tetragonal Pb₂Ca₂Sb₂Se (I4/mmm)
functional: SevenNet-0 (machine-learned potential)
remark: doubtful: it relaxed to a cell whose proportions differ from the given one's by over 8%
formation energy: -0.54 eV per atom

tetragonal CoB (I4₁/amd)
functional: LDA
formation energy: -0.44 eV per atom

orthorhombic Ba₄CaCu₂O₆(CO₃) (Amm2)
functional: r2SCAN
formation energy: -2.31 eV per atom

orthorhombic Mn₇C₃ (Pnma)
functional: r2SCAN
formation energy: 0.01 eV per atom
lab value: formation enthalpy -0.115 eV/atom (298 K)

Rb2PaTe3O12 (R-3m)
functional: r2SCAN
formation energy: -1.81 eV per atom

tetragonal Cs₄NpF₁₀ (I4/m)
functional: r2SCAN+U
formation energy: -3.07 eV per atom

tetragonal Cu₂ZnHfSe₄ (I-42m)
functional: MACE-MPA-0 (machine-learned potential)
formation energy: -0.61 eV per atom

Cd₀.₆₂₅V₀.₃₇₅S (P6₃mc), disordered solid solution
functional: r2SCAN+rVV10
formation energy: -0.77 eV per atom